{"compound": "CaMgCd4", "space_group": "C2/m", "method": "DFT (r2SCAN)", "bare Drude plasma energy [eV]": 6.32, "minimum principal-axis bare plasma energy ħω_p,min [eV]": 6.19, "energy of the lowest-lying plasmon [eV]": 8.55, "localized surface plasmon resonance quality factor −ε_1/ε_2 at 633 nm": 0.95, "α_s (opaque sample) [%]": 23, "fraction of daylight transmitted by a 10-nm-thick film [%]": 24}
{"compound": "Rb3BiO3", "space_group": "P213", "method": "DFT (r2SCAN)", "remark": "without LO-TO splitting", "highest Γ-point phonon frequency [cm⁻¹]": 600}
{"compound": "Sr2GaNbO6", "space_group": "I4/m", "method": "DFT (r2SCAN)", "net spin moment [Bohr magnetons per atom]": 0.00}
{"compound": "SrCuPS4", "space_group": "I-4", "method": "r2SCAN+rVV10", "elastic constant C16 [GPa]": -4.0}
{"compound": "Mn2Pd5Pt5", "space_group": "C2/m", "method": "DFT (r2SCAN)", "calculated band gap with SOC [eV]": 0.00}
{"compound": "Fr2HF", "space_group": "I41/amd", "method": "r2SCAN+rVV10", "m* of holes parallel to the (001) plane [m_e]": 0.57, "c-axis hole mass m_h,c [m_e]": 18}
{"compound": "La2NiAu2", "space_group": "C2/m", "method": "DFT (r2SCAN)", "enthalpy of formation [eV per atom]": -0.71}
{"compound": "K3Sc2PuS6", "space_group": "C2/m", "method": "DFT (r2SCAN)", "principal EFG component V_zz at the Sc site [×10²¹ V/m²]": 0.56, "η of the EFG at Sc": 0.16, "magnitude of the Sc quadrupole coupling constant [MHz]": 2.97, "highest Sc NQR frequency [MHz]": 0.634}